Na2MgTl (space group F-43m) | r²SCAN | total magnetic moment per formula unit 0.00 μB
C2 Hf3 O1 (space group C2/m) | PBEsol | total magnetic moment per formula unit 0.00 μB
Cs3 Ga1 O6 W1 (space group Cmc2$_1$) | r²SCAN | total magnetic moment per formula unit 0.00 μB
Fe1 Hf3 Ir2 (space group P4/mmm) | PBEsol+SOC (remark: another spin order may be lower) | total magnetic moment per formula unit 0.76 μB
Co1 S4 Y6 (space group Cmcm) | r²SCAN | total magnetic moment per formula unit 1.15 μB
Ba1 Ge1 Mg1 (space group P4/nmm) | r²SCAN | total magnetic moment per formula unit 0.00 μB
Al2 Li1 Rb1 Se4 (space group P3$_1$) | HSEsol | total magnetic moment per formula unit 0.00 μB
Co1 Mo1 (space group R$\bar{3}$m) | LDA (remark: not the ground state) | total magnetic moment per formula unit 0.19 μB
Hf1 Si2 Zr2 (space group P4/mbm) | r²SCAN | total magnetic moment per formula unit 0.00 μB
Be1 Cu1 Mg1 (space group Imma) | r²SCAN | total magnetic moment per formula unit 0.00 μB
B1 H4 Li1 (space group P2$_1$) | r²SCAN | total magnetic moment per formula unit 0.00 μB
Mo2 O6 Ti1 V1 (space group R3) | WC (remark: doubtful; other calculations of this phase find no net moment) | total magnetic moment per formula unit 1.00 μB
Co1 V1 (space group Pm$\bar{3}$m) | LDA | total magnetic moment per formula unit 1.79 μB
Gd2 Ge2 O7 (space group C2/m) | SCAN+rVV10 (remark: other calculations of this phase find no net moment) | total magnetic moment per formula unit 14.00 μB
Br3 Mn1 Rb1 (space group P6$_3$cm) | r2SCAN+U+rVV10 | total magnetic moment per formula unit 0.00 μB
Co1 Fe1 Ni1 (space group Imm2) | LDA (remark: doubtful) | total magnetic moment per formula unit 4.56 μB